First-principles data

## La2Si3 (space group P-1)
r2SCAN meta-GGA results
orbital-resolved DOS at EF for La 5d (eV⁻¹ per La atom): 0.65
orbital-resolved DOS at EF for La 4f (eV⁻¹ per La atom): 0.073
orbital-resolved DOS at EF for Si 3p (eV⁻¹ per Si atom): 0.22

## AgAu6Zn2 (space group C2/m)
r2SCAN meta-GGA results
orbital-resolved DOS at EF for Ag 4d (eV⁻¹ per Ag atom): 0.049
orbital-resolved DOS at EF for Au 5d (eV⁻¹ per Au atom): 0.071
orbital-resolved DOS at EF for Zn 3d (eV⁻¹ per Zn atom): 0.005

## Mn3Ir4Ga (space group Pmmm, #47)
r2SCAN meta-GGA results
orbital-resolved DOS at EF for Mn 3d (eV⁻¹ per Mn atom): 0.42
orbital-resolved DOS at EF for Ir 5d (eV⁻¹ per Ir atom): 0.56
orbital-resolved DOS at EF for Ga 4s (eV⁻¹ per Ga atom): 0.016
orbital-resolved DOS at EF for Ga 4p (eV⁻¹ per Ga atom): 0.047

## Ti2MnAl (space group P4/mmm)
r2SCAN meta-GGA results
orbital-resolved DOS at EF for Ti 3d (eV⁻¹ per Ti atom): 0.50
orbital-resolved DOS at EF for Mn 3d (eV⁻¹ per Mn atom): 0.13
orbital-resolved DOS at EF for Al 3p (eV⁻¹ per Al atom): 0.046

## CaPtP (space group Pmc2_1, #26)
r2SCAN meta-GGA results
orbital-resolved DOS at EF for Ca 3d (eV⁻¹ per Ca atom): 0.051
orbital-resolved DOS at EF for Pt 5d (eV⁻¹ per Pt atom): 0.028
orbital-resolved DOS at EF for P 3p (eV⁻¹ per P atom): 0.034

## Ti6AuZn (space group Pm-3, #200)
r2SCAN meta-GGA results
orbital-resolved DOS at EF for Ti 3d (eV⁻¹ per Ti atom): 1.24
orbital-resolved DOS at EF for Au 5d (eV⁻¹ per Au atom): 0.12
orbital-resolved DOS at EF for Zn 3d (eV⁻¹ per Zn atom): 0.038

## Mn4Co3Ni (space group P4/mmm, #123)
r2SCAN meta-GGA results
orbital-resolved DOS at EF for Mn 3d (eV⁻¹ per Mn atom): 0.54
orbital-resolved DOS at EF for Co 3d (eV⁻¹ per Co atom): 0.73
orbital-resolved DOS at EF for Ni 3d (eV⁻¹ per Ni atom): 0.12

## La2Au2Si3 (space group Cmcm)
r2SCAN meta-GGA results
orbital-resolved DOS at EF for La 5d (eV⁻¹ per La atom): 0.34
orbital-resolved DOS at EF for La 4f (eV⁻¹ per La atom): 0.080
orbital-resolved DOS at EF for Au 5d (eV⁻¹ per Au atom): 0.071
orbital-resolved DOS at EF for Si 3p (eV⁻¹ per Si atom): 0.16

## La8ZnAl2 (space group Immm, #71)
r2SCAN meta-GGA results
orbital-resolved DOS at EF for La 5d (eV⁻¹ per La atom): 1.10
orbital-resolved DOS at EF for La 4f (eV⁻¹ per La atom): 0.13
orbital-resolved DOS at EF for Zn 3d (eV⁻¹ per Zn atom): 0.013
orbital-resolved DOS at EF for Al 3p (eV⁻¹ per Al atom): 0.37

## Ag2Au9Ge (space group P4/mmm)
r2SCAN meta-GGA results
orbital-resolved DOS at EF for Ag 4d (eV⁻¹ per Ag atom): 0.039
orbital-resolved DOS at EF for Au 5d (eV⁻¹ per Au atom): 0.11
orbital-resolved DOS at EF for Ge 4s (eV⁻¹ per Ge atom): 0.11
orbital-resolved DOS at EF for Ge 4p (eV⁻¹ per Ge atom): 0.73

## Ca2MgZn2 (space group Immm)
r2SCAN meta-GGA results
orbital-resolved DOS at EF for Ca 3d (eV⁻¹ per Ca atom): 0.54
orbital-resolved DOS at EF for Zn 3d (eV⁻¹ per Zn atom): 0.005

## MgGa9Al2 (space group P4/mmm, #123)
r2SCAN meta-GGA results
orbital-resolved DOS at EF for Ga 4s (eV⁻¹ per Ga atom): 0.12
orbital-resolved DOS at EF for Ga 4p (eV⁻¹ per Ga atom): 0.26
orbital-resolved DOS at EF for Al 3p (eV⁻¹ per Al atom): 0.22

## Ca6PtAg5 (space group Cmmm, #65)
r2SCAN meta-GGA results
orbital-resolved DOS at EF for Ca 3d (eV⁻¹ per Ca atom): 0.79
orbital-resolved DOS at EF for Pt 5d (eV⁻¹ per Pt atom): 0.12
orbital-resolved DOS at EF for Ag 4d (eV⁻¹ per Ag atom): 0.029

## Pd4AgZn5 (space group P4/mmm, #123)
r2SCAN meta-GGA results
orbital-resolved DOS at EF for Pd 4d (eV⁻¹ per Pd atom): 0.14
orbital-resolved DOS at EF for Ag 4d (eV⁻¹ per Ag atom): 0.044
orbital-resolved DOS at EF for Zn 3d (eV⁻¹ per Zn atom): 0.006

## Fe2Co (space group C2/m, #12)
r2SCAN meta-GGA results
orbital-resolved DOS at EF for Fe 3d (eV⁻¹ per Fe atom): 0.28
orbital-resolved DOS at EF for Co 3d (eV⁻¹ per Co atom): 0.25

## V2Pd9Au (space group P4/mmm, #123)
r2SCAN meta-GGA results
orbital-resolved DOS at EF for V 3d (eV⁻¹ per V atom): 1.65
orbital-resolved DOS at EF for Pd 4d (eV⁻¹ per Pd atom): 0.69
orbital-resolved DOS at EF for Au 5d (eV⁻¹ per Au atom): 0.27

## Ti2PSe (space group R3m, #160)
r2SCAN meta-GGA results
orbital-resolved DOS at EF for Ti 3d (eV⁻¹ per Ti atom): 1.16
orbital-resolved DOS at EF for P 3p (eV⁻¹ per P atom): 0.061
orbital-resolved DOS at EF for Se 4p (eV⁻¹ per Se atom): 0.091

## L21 UAu2In
r2SCAN meta-GGA results
orbital-resolved DOS at EF for U 6d (eV⁻¹ per U atom): 0.63
orbital-resolved DOS at EF for U 5f (eV⁻¹ per U atom): 0.95
orbital-resolved DOS at EF for Au 5d (eV⁻¹ per Au atom): 0.094
orbital-resolved DOS at EF for In 5s (eV⁻¹ per In atom): 0.020
orbital-resolved DOS at EF for In 5p (eV⁻¹ per In atom): 0.35

## CaSc4S6 (space group Cmcm, #63)
r2SCAN meta-GGA results
orbital-resolved DOS at EF for Ca 3d (eV⁻¹ per Ca atom): 0.066
orbital-resolved DOS at EF for Sc 3d (eV⁻¹ per Sc atom): 0.86
orbital-resolved DOS at EF for S 3p (eV⁻¹ per S atom): 0.060

## TiNi4Ir (space group F-43m, #216)
r2SCAN meta-GGA results
orbital-resolved DOS at EF for Ti 3d (eV⁻¹ per Ti atom): 0.47
orbital-resolved DOS at EF for Ni 3d (eV⁻¹ per Ni atom): 0.65
orbital-resolved DOS at EF for Ir 5d (eV⁻¹ per Ir atom): 0.81

## BaSr3Pd (space group Pm-3m, #221)
r2SCAN meta-GGA results
orbital-resolved DOS at EF for Ba 5d (eV⁻¹ per Ba atom): 0.77
orbital-resolved DOS at EF for Sr 4d (eV⁻¹ per Sr atom): 0.47
orbital-resolved DOS at EF for Pd 4d (eV⁻¹ per Pd atom): 0.040

## CaYCu2 (space group Fm-3m, #225)
r2SCAN meta-GGA results
orbital-resolved DOS at EF for Ca 3d (eV⁻¹ per Ca atom): 0.53
orbital-resolved DOS at EF for Y 4d (eV⁻¹ per Y atom): 1.08
orbital-resolved DOS at EF for Cu 3d (eV⁻¹ per Cu atom): 0.10

## YPd4In (space group F-43m, #216)
r2SCAN meta-GGA results
orbital-resolved DOS at EF for Y 4d (eV⁻¹ per Y atom): 0.36
orbital-resolved DOS at EF for Pd 4d (eV⁻¹ per Pd atom): 0.36
orbital-resolved DOS at EF for In 5s (eV⁻¹ per In atom): 0.053
orbital-resolved DOS at EF for In 5p (eV⁻¹ per In atom): 0.52

## SrMg9Ga3 (space group C2/m, #12)
r2SCAN meta-GGA results
orbital-resolved DOS at EF for Sr 4d (eV⁻¹ per Sr atom): 0.74
orbital-resolved DOS at EF for Ga 4s (eV⁻¹ per Ga atom): 0.072
orbital-resolved DOS at EF for Ga 4p (eV⁻¹ per Ga atom): 0.38

## Hf4Fe7Ge6 (space group Im-3m)
r2SCAN meta-GGA results
orbital-resolved DOS at EF for Hf 5d (eV⁻¹ per Hf atom): 0.27
orbital-resolved DOS at EF for Fe 3d (eV⁻¹ per Fe atom): 0.76
orbital-resolved DOS at EF for Ge 4s (eV⁻¹ per Ge atom): 0.011
orbital-resolved DOS at EF for Ge 4p (eV⁻¹ per Ge atom): 0.13

## WRu7 (space group P-6m2, #187)
r2SCAN meta-GGA results
orbital-resolved DOS at EF for W 5d (eV⁻¹ per W atom): 0.30
orbital-resolved DOS at EF for Ru 4d (eV⁻¹ per Ru atom): 0.74

## Ca2YPt (space group Amm2, #38)
r2SCAN meta-GGA results
orbital-resolved DOS at EF for Ca 3d (eV⁻¹ per Ca atom): 0.47
orbital-resolved DOS at EF for Y 4d (eV⁻¹ per Y atom): 0.68
orbital-resolved DOS at EF for Pt 5d (eV⁻¹ per Pt atom): 0.096

## Y2Mg2Ru (space group I4/mmm, #139)
r2SCAN meta-GGA results
orbital-resolved DOS at EF for Y 4d (eV⁻¹ per Y atom): 0.48
orbital-resolved DOS at EF for Ru 4d (eV⁻¹ per Ru atom): 0.38

## YNiSn4 (space group Cmmm)
r2SCAN meta-GGA results
orbital-resolved DOS at EF for Y 4d (eV⁻¹ per Y atom): 0.45
orbital-resolved DOS at EF for Ni 3d (eV⁻¹ per Ni atom): 0.40
orbital-resolved DOS at EF for Sn 5s (eV⁻¹ per Sn atom): 0.048
orbital-resolved DOS at EF for Sn 5p (eV⁻¹ per Sn atom): 0.27

## Tl2U3S8 (space group C2/m, #12)
r²SCAN+rVV10 results
orbital-resolved DOS at EF for Tl 6s (eV⁻¹ per Tl atom): 0.004
orbital-resolved DOS at EF for Tl 6p (eV⁻¹ per Tl atom): 0.005
orbital-resolved DOS at EF for U 6d (eV⁻¹ per U atom): 0.028
orbital-resolved DOS at EF for U 5f (eV⁻¹ per U atom): 0.29
orbital-resolved DOS at EF for S 3p (eV⁻¹ per S atom): 0.014

## CrRh2Te4 (space group C2/m)
r2SCAN meta-GGA results
orbital-resolved DOS at EF for Cr 3d (eV⁻¹ per Cr atom): 0.52
orbital-resolved DOS at EF for Rh 4d (eV⁻¹ per Rh atom): 0.30
orbital-resolved DOS at EF for Te 5s (eV⁻¹ per Te atom): 0.032
orbital-resolved DOS at EF for Te 5p (eV⁻¹ per Te atom): 0.24

## Zr3PdPt2Zn3 (space group P-62m, #189)
r2SCAN meta-GGA results
orbital-resolved DOS at EF for Zr 4d (eV⁻¹ per Zr atom): 0.94
orbital-resolved DOS at EF for Pd 4d (eV⁻¹ per Pd atom): 0.16
orbital-resolved DOS at EF for Pt 5d (eV⁻¹ per Pt atom): 0.17
orbital-resolved DOS at EF for Zn 3d (eV⁻¹ per Zn atom): 0.010